First-principles data

Cd2SnSiAs4 (space group No. 82) was studied in PET-OMAD-S (machine-learned potential), where its unit cell volume equals 412.9 Å³ and its number of formula units Z equals 2.

Within r2SCAN, LaCu3 (space group No. 63) is found to have a volume of the conventional unit cell (16 atoms) of 281.3 Å³.